the potassium sodium cobalt chloride KNaCoCl4 in P21/m, No. 11 was studied in r2SCAN+U+rVV10 shifted to the HSE06 gap, where its long-wavelength refractive index equals 1.64, its high-frequency relative permittivity equals 2.68, its n(589 nm) equals 1.66, its Δn (long-wavelength limit) equals 0.018, its Δn at 589 nm equals 0.019 and its Abbe number equals 41.
the holmium silver telluride HoAgTe2 in P-421m, No. 113 was studied in r2SCAN+rVV10 shifted to the HSE06 gap, where its long-wavelength refractive index equals 3.08, its high-frequency relative permittivity equals 9.52, its n(589 nm) equals 3.75, its Δn (long-wavelength limit) equals 0.088, its Δn at 589 nm equals 0.068 and its energy at which direct absorption first reaches 1 per micrometre equals 1.93 eV.